According to HSE, CuAs₃O₈ (C2/m, no. 12) (remark: doubtful: it relaxed to a cell whose proportions differ from the given one's by over 8%) has an electron effective mass of 0.53 mₑ.
At the r²SCAN+rVV10 level, Cs₂Mn₃S₄ (Ibam, no. 72) shows an electron effective mass of 3.90 mₑ.
At the r²SCAN+U level, Nb₃Mo(PO₄)₆ (R3, no. 146) shows an electron effective mass of 6.90 mₑ.
According to r²SCAN+U, BaMn(SO₄)₂ (C2/m, no. 12) has an electron effective mass of 0.61 mₑ.